We ran HSE06 on CsK2I3 (I4/mmm) and found that its volume of the unit cell (12 atoms) is 611.6 Å³.
We ran vdW-DF-cx on AuRh2Zr (P4/mmm) and found that its unit cell volume (4 atoms) is 62.98 Å³ and its volume per atom is 15.75 Å³.
We ran r2SCANh on Hg3Zn3Se2S2Te2 (Cm) and found that its unit cell volume (Z = 2) is 638.8 Å³.
When Y4Ni9Ga5 (R-3m) is calculated with PBE, the cell volume (hexagonal axes, 54 atoms) is 828.9 Å³ and the volume per atom is 15.35 Å³.
When Cu2ZnSnS4 (I-42m) is calculated with LDA, the conventional cell volume (16 atoms) is 302.1 Å³.
We ran PBEsol on Heusler ZrCu2Al (Fm-3m) and found that its unit cell volume is 235.1 Å³ and its number of atoms in the cell is 16.
When Pb5SrTe6 (C2/m) is calculated with r2SCAN, the unit cell volume (Z = 2) is 851.3 Å³.
We ran MACE-MPA-0 (machine-learned potential) on Ru6AgCo (P2/m) and found that its unit cell volume (8 atoms) is 112.2 Å³ and its volume per atom is 14.03 Å³.